moskvinite KNa2YSi6O15, vacant potassium site, at the chemical potential limit most favorable to the defect / r2SCAN with HSE06 band edges (remark: further charges may be stable) / ΔHf (EF = E_VBM + Eg/2): 0.17 eV